Simulation summary

melilite-type Ba₂MgGe₂O₇ by DFT (r2SCAN) → density 4.72 g/cm³, energy above competing phases -17 meV/atom, cohesive energy 5.39 eV/atom
LiTlCoS₂ (space group #14) by DFT (r2SCAN) → density 5.34 g/cm³, energy above competing phases 33 meV/atom, cohesive energy 3.61 eV/atom
(110) BaSrPtBi surface (space group #216) by DFT (r2SCAN) → work function 3.47 eV
CsCl-type KH by the Bethe-Salpeter equation (on r2SCAN's bands) → binding energy of the lowest singlet exciton by the Bethe-Salpeter equation 0.661 eV, height of the first bright exciton above the lowest singlet 0.000 meV, total oscillator strength of the first bright exciton 16.95 per nm³, best-polarised oscillator strength of the first bright exciton 16.9 per nm³, height of the lowest singlet exciton above the lowest triplet 474.4 meV